DFT results

tetragonal BaZnAsF (space group P4/nmm); PET-MAD-S 1.6 (machine-learned potential); unit-cell volume (8 atoms) 171.8 Å³; volume per atom 21.48 Å³
hexagonal mercury oxide HgO (space group P63mc); DFT (r2SCAN) (remark: doubtful); unit-cell volume 68.30 Å³; number of formula units Z 2; volume per atom 17.07 Å³
Fe2NiB (space group Pnma); DFT-PBE; unit-cell volume 155.5 Å³; number of formula units Z 4
tetragonal Na2CuAsS4 (space group I-4); r²SCAN+rVV10; unit-cell volume 344.0 Å³; number of formula units Z 2; volume per atom 21.50 Å³